formula	space group	theory	remark	energy of formation [eV per atom]	experimental value
V9O17	P1, #1	r2SCAN+U	-	-2.47	-
RhMnBaP2	I-4m2, #119	AM05	-	-0.95	-
HfAg3Br7	Cm, #8	DFT-LDA	doubtful: it includes the strain energy of another functional's geometry	-0.97	-
GaInFe2Mn4	Pmmm, #47	DFT (r2SCAN)	doubtful: it includes the strain energy of another functional's geometry	0.11	-
Ni6Ge2Sb	P-62m, #189	DFT (r2SCAN)	-	-0.14	-
InMgCeBr6	P-31c, #163	r2SCAN+U	-	-1.70	-
ZnIr3	P4/mmm, #123	hybrid DFT (HSE06)	-	-0.09	-
GaS	R3m, #160	r2SCAN+rVV10	-	-0.82	GaS (P63/mmc): formation enthalpy -46.4 kcal/mol (298 K, combustion calorimetry)